- B2NP (P3m1), under 1.5 GPa pressure: DFT-r2SCAN calculated minimum vertical band gap 1.179 eV
- CaMn2As2 (I4/mmm): DFT-r2SCAN maximum magnetic moment on an individual atom 3.81 Bohr magnetons, μ_0M_s 0.00 T, FM stabilisation energy against the most favourable competing order -392.8 meV per magnetic atom
- HoTcB2 (Pnma): a learned potential, quasi-harmonic to first order, on a structure that the potential relaxed and DFT didn't coefficient of linear thermal expansion parallel to c at 300 K (machine learning force field) 5.8 10⁻⁶/K
- α-elemental boron: DFT-r2SCAN ρ 2.48 g/cc, energy above the convex hull of competing phases 0 meV per atom, cohesive energy 6.19 eV per atom [experiment: B (amorphous): density 2.37 g/cm³ (293 K); B (rhombohedral, R-3m): cohesive energy 5.77 eV per atom]